First-principles data

Compound & Space group & Theory & Result \\
\hline
CuPtMg₂ & I-4m2 & r²SCAN & Im ε_inter at ħω = 0.5 eV 21; Im ε_inter at ħω = 0.75 eV 23; Im ε_inter at ħω = 1 eV 14; Im ε_inter at ħω = 1.25 eV 10; Im ε_inter at ħω = 1.5 eV 21; Im ε_inter at ħω = 2 eV 7.8 \\
NbTaZr & I4mm & r²SCAN & Im ε_inter at ħω = 0.5 eV 142; Im ε_inter at ħω = 0.75 eV 73; Im ε_inter at ħω = 1 eV 42; Im ε_inter at ħω = 1.25 eV 24; Im ε_inter at ħω = 1.5 eV 29; Im ε_inter at ħω = 2 eV 17 \\
AlRuMnV & P4mm & r²SCAN & Im ε_inter at ħω = 3 eV 22; Im ε_inter at ħω = 5 eV 10 \\
YSr₂S₃ & P-3m1 & r²SCAN & Im ε_inter at ħω = 0.5 eV 0.00; Im ε_inter at ħω = 0.75 eV 0.34; Im ε_inter at ħω = 1 eV 20; Im ε_inter at ħω = 1.25 eV 6.1; Im ε_inter at ħω = 1.5 eV 2.6; Im ε_inter at ħω = 2 eV 0.74 \\
Cu₄IrY & F-43m & r²SCAN & Im ε_inter at ħω = 0.5 eV 83; Im ε_inter at ħω = 0.75 eV 43; Im ε_inter at ħω = 1 eV 16; Im ε_inter at ħω = 1.25 eV 27; Im ε_inter at ħω = 1.5 eV 55; Im ε_inter at ħω = 2 eV 17 \\
SnRhMg & F-43m & r²SCAN & Im ε_inter at ħω = 0.5 eV 28; Im ε_inter at ħω = 0.75 eV 43; Im ε_inter at ħω = 1 eV 28; Im ε_inter at ħω = 1.25 eV 14; Im ε_inter at ħω = 1.5 eV 7.9; Im ε_inter at ħω = 2 eV 9.2 \\
Ti₄O₃N & Pm-3m & r²SCAN & Im ε_inter at ħω = 0.5 eV 80; Im ε_inter at ħω = 0.75 eV 44; Im ε_inter at ħω = 1 eV 37; Im ε_inter at ħω = 1.25 eV 19; Im ε_inter at ħω = 1.5 eV 14; Im ε_inter at ħω = 2 eV 8.1 \\
Au₃PdSr₂Ge₄ & P-4m2 & r²SCAN & Im ε_inter at ħω = 0.5 eV 62; Im ε_inter at ħω = 0.75 eV 40; Im ε_inter at ħω = 1 eV 30; Im ε_inter at ħω = 1.25 eV 23; Im ε_inter at ħω = 1.5 eV 15; Im ε_inter at ħω = 2 eV 9.9 \\
Cu3Au8Ga2 & P2/m & r²SCAN & Im ε_inter at ħω = 3 eV 8.1; Im ε_inter at ħω = 5 eV 4.5 \\
PtErGe₂ & Immm & r²SCAN & Im ε_inter at ħω = 0.5 eV 32; Im ε_inter at ħω = 0.75 eV 26; Im ε_inter at ħω = 1 eV 22; Im ε_inter at ħω = 1.25 eV 16; Im ε_inter at ħω = 1.5 eV 18; Im ε_inter at ħω = 2 eV 19 \\
Al₂ZnCu₅ & I4/mmm & r²SCAN & Im ε_inter at ħω = 3 eV 14; Im ε_inter at ħω = 5 eV 6.1 \\
PbRuPu₂ & P4/mmm & r²SCAN & Im ε_inter at ħω = 0.5 eV 79; Im ε_inter at ħω = 0.75 eV 66; Im ε_inter at ħω = 1 eV 64; Im ε_inter at ħω = 1.25 eV 40; Im ε_inter at ħω = 1.5 eV 33; Im ε_inter at ħω = 2 eV 23 \\
TiCr2Mn & F-43m & r²SCAN & Im ε_inter at ħω = 0.5 eV 68; Im ε_inter at ħω = 0.75 eV 38; Im ε_inter at ħω = 1 eV 36; Im ε_inter at ħω = 1.25 eV 40; Im ε_inter at ħω = 1.5 eV 29; Im ε_inter at ħω = 2 eV 23 \\
Bi₂Y₃Se & Immm & r²SCAN+rVV10 & Im ε_inter at ħω = 3 eV 11; Im ε_inter at ħω = 5 eV 9.0 \\
Fe₁₅Mn & Pm-3m & r²SCAN & Im ε_inter at ħω = 3 eV 17; Im ε_inter at ħω = 5 eV 6.1 \\
Nb₂SiTe₄ & P2/m & r²SCAN+rVV10 & Im ε_inter at ħω = 0.5 eV 2.7; Im ε_inter at ħω = 0.75 eV 9.1; Im ε_inter at ħω = 1 eV 12; Im ε_inter at ħω = 1.25 eV 9.7; Im ε_inter at ħω = 1.5 eV 8.0; Im ε_inter at ħω = 2 eV 12 \\
ZrSc₂S & R3m & r²SCAN & Im ε_inter at ħω = 0.5 eV 32; Im ε_inter at ħω = 0.75 eV 46; Im ε_inter at ħω = 1 eV 30; Im ε_inter at ħω = 1.25 eV 14; Im ε_inter at ħω = 1.5 eV 20; Im ε_inter at ħω = 2 eV 16 \\
SnPt₃Sc₄ & R-3m & r²SCAN & Im ε_inter at ħω = 0.5 eV 71; Im ε_inter at ħω = 0.75 eV 54; Im ε_inter at ħω = 1 eV 41; Im ε_inter at ħω = 1.25 eV 24; Im ε_inter at ħω = 1.5 eV 16; Im ε_inter at ħω = 2 eV 9.6 \\
PtIrMo & Imm2 & r²SCAN & Im ε_inter at ħω = 0.5 eV 39; Im ε_inter at ħω = 0.75 eV 40; Im ε_inter at ħω = 1 eV 41; Im ε_inter at ħω = 1.25 eV 47; Im ε_inter at ħω = 1.5 eV 45; Im ε_inter at ħω = 2 eV 45 \\
IrMg₂Ca₆ & Fm-3m & r²SCAN & Im ε_inter at ħω = 0.5 eV 84; Im ε_inter at ħω = 0.75 eV 56; Im ε_inter at ħω = 1 eV 23; Im ε_inter at ħω = 1.25 eV 15; Im ε_inter at ħω = 1.5 eV 9.1; Im ε_inter at ħω = 2 eV 5.2 \\
Ga₃CuCa₃Ge₂ & P-62m & r²SCAN & Im ε_inter at ħω = 3 eV 14; Im ε_inter at ħω = 5 eV 5.4 \\
Zr₃YN₄ & Cmmm & r²SCAN & Im ε_inter at ħω = 3 eV 1.3; Im ε_inter at ħω = 5 eV 5.0 \\
Sr2Cu6Zn3 & R-3c & r²SCAN & Im ε_inter at ħω = 3 eV 7.3; Im ε_inter at ħω = 5 eV 3.8 \\
Ru₄PrSb₁₂ & Im-3 & r²SCAN & Im ε_inter at ħω = 3 eV 24; Im ε_inter at ħω = 5 eV 12 \\
SnSbSe₄ & P2/m & r²SCAN+rVV10 & Im ε_inter at ħω = 3 eV 8.7; Im ε_inter at ħω = 5 eV 13 \\
AuLaSi₃ & I4mm & r²SCAN & Im ε_inter at ħω = 0.5 eV 35; Im ε_inter at ħω = 0.75 eV 36; Im ε_inter at ħω = 1 eV 36; Im ε_inter at ħω = 1.25 eV 35; Im ε_inter at ħω = 1.5 eV 32; Im ε_inter at ħω = 2 eV 27 \\
La4ZrAs5 & I4 & r²SCAN+rVV10 & Im ε_inter at ħω = 0.5 eV 7.5; Im ε_inter at ħω = 0.75 eV 2.4; Im ε_inter at ħω = 1 eV 1.1; Im ε_inter at ħω = 1.25 eV 4.0; Im ε_inter at ħω = 1.5 eV 8.2; Im ε_inter at ħω = 2 eV 11 \\
Sc4Sb2PSe & P2/m & r²SCAN & Im ε_inter at ħω = 3 eV 12; Im ε_inter at ħω = 5 eV 8.0 \\
Rh₂La₂Ca & P4/mbm & r²SCAN & Im ε_inter at ħω = 3 eV 14; Im ε_inter at ħω = 5 eV 4.8 \\
Rh₄CoV₄ & I4/mmm & r²SCAN & Im ε_inter at ħω = 0.5 eV 111; Im ε_inter at ħω = 0.75 eV 68; Im ε_inter at ħω = 1 eV 54; Im ε_inter at ħω = 1.25 eV 48; Im ε_inter at ħω = 1.5 eV 50; Im ε_inter at ħω = 2 eV 45 \\
MgIrB & P-6m2 & r²SCAN & Im ε_inter at ħω = 0.5 eV 2.1; Im ε_inter at ħω = 0.75 eV 64; Im ε_inter at ħω = 1 eV 26; Im ε_inter at ħω = 1.25 eV 9.7; Im ε_inter at ħω = 1.5 eV 5.2; Im ε_inter at ħω = 2 eV 2.7 \\
Na2PdPtIn4 & Amm2 & r²SCAN & Im ε_inter at ħω = 3 eV 9.1; Im ε_inter at ħω = 5 eV 4.1 \\